First-principles data

diamond cubic silicon [Fd-3m, cubic], C_Si-In_Si associate; HSE06; pair binding energy (isolated defects minus complex) for (C_Si–In_Si)⁰ formed from C_Si⁰ + In_Si⁰ 0.66 eV; pair binding energy (isolated defects minus complex) for (C_Si–In_Si)¹⁻ formed from C_Si⁰ + In_Si¹⁻ 0.69 eV
alpha-aluminium oxide, La_Al-V_O associate; PBE0; pair binding energy (isolated defects minus complex) for (La_Al–V_O)²⁺ formed from La_Al⁰ + V_O²⁺ 2.61 eV; pair binding energy (isolated defects minus complex) for (La_Al–V_O)¹⁺ formed from La_Al⁰ + V_O¹⁺ 1.86 eV; pair binding energy (isolated defects minus complex) for (La_Al–V_O)⁰ formed from La_Al⁰ + V_O⁰ 1.23 eV; pair binding energy (isolated defects minus complex) for (La_Al–V_O)¹⁻ formed from La_Al⁰ + V_O¹⁻ 2.16 eV; pair binding energy (isolated defects minus complex) for (La_Al–V_O)²⁻ formed from La_Al⁰ + V_O²⁻ 2.07 eV
monoclinic hafnium dioxide, Al_Hf-Lu_Hf associate; PBE0; pair binding energy (isolated defects minus complex) for (Al_Hf–Lu_Hf)²⁻ formed from Al_Hf¹⁻ + Lu_Hf¹⁻ 0.01 eV
ordered Hf0.5Zr0.5O2 [Pc, monoclinic], Al_Zr-Sc_Hf associate, alloy in an ordered configuration; PBE0 (remark: the host may rearrange around Al_Zr–Sc_Hf(0); Al_Zr–Sc_Hf can rearrange into a lower defect); pair binding energy (isolated defects minus complex) for (Al_Zr–Sc_Hf)⁰ formed from Al_Zr⁰ + Sc_Hf⁰ 1.19 eV
zinc-blende indium(III) phosphide [F-43m, cubic], Be_In-Sn_In associate; HSE06; pair binding energy (isolated defects minus complex) for p-type limit, EF = Ev 0.28 eV; pair binding energy (isolated defects minus complex) for EF = Ev + Eg/2 0.28 eV; pair binding energy (isolated defects minus complex) for n-type limit, EF = Ec 0.28 eV; pair binding energy (isolated defects minus complex) for neutral pair from neutral constituents 1.63 eV
zinc-blende GaAs [F-43m], Si on Ga's site next to Te on As's site; r2SCAN; pair binding energy (isolated defects minus complex) for (Si_Ga–Te_As)²⁺ formed from Si_Ga¹⁺ + Te_As¹⁺ -0.47 eV
baddeleyite (zirconium oxide), Ta_Zr-O_i associate; r2SCAN (remark: Ta_Zr–O_i(+1) is lower with its parts further apart); pair binding energy (isolated defects minus complex) for (Ta_Zr–O_i)¹⁺ formed from Ta_Zr¹⁺ + O_i⁰ -0.19 eV
low quartz (silicon dioxide), B_Si-V_O associate; HSE06; pair binding energy (isolated defects minus complex) for (B_Si–V_O)¹⁺ formed from B_Si¹⁻ + V_O²⁺ 4.79 eV; pair binding energy (isolated defects minus complex) for (B_Si–V_O)⁰ formed from B_Si⁰ + V_O⁰ 3.18 eV; pair binding energy (isolated defects minus complex) for (B_Si–V_O)¹⁻ formed from B_Si¹⁻ + V_O⁰ -0.16 eV
zircon-type hafnium orthosilicate, P_Si-P_Si associate; HSE06; pair binding energy (isolated defects minus complex) for (P_Si–P_Si)²⁺ formed from P_Si¹⁺ + P_Si¹⁺ -0.26 eV; pair binding energy (isolated defects minus complex) for (P_Si–P_Si)⁰ formed from P_Si¹⁻ + P_Si¹⁺ 0.27 eV; pair binding energy (isolated defects minus complex) for (P_Si–P_Si)²⁻ formed from P_Si¹⁻ + P_Si¹⁻ -0.34 eV
hexagonal lanthanum(III) oxide, N_O-H_i associate; PBE0 (remark: N_O–H_i(+5) may not be converged; N_O(+4) may not be converged); pair binding energy (isolated defects minus complex) for (N_O–H_i)⁵⁺ formed from N_O⁴⁺ + H_i¹⁺ -0.30 eV
wurtzite GaN [P63mc], C on N's site next to In on Ga's site; HSE06; pair binding energy (isolated defects minus complex) for (C_N–In_Ga)⁰ formed from C_N⁰ + In_Ga⁰ 0.18 eV; pair binding energy (isolated defects minus complex) for (C_N–In_Ga)¹⁻ formed from C_N¹⁻ + In_Ga⁰ -0.05 eV
zinc-blende Si0.5Ge0.5 [F-43m, cubic], B_Ge-O_i associate, alloy in an ordered configuration; HSE06; pair binding energy (isolated defects minus complex) for (B_Ge–O_i)¹⁻ formed from B_Ge¹⁻ + O_i⁰ 0.81 eV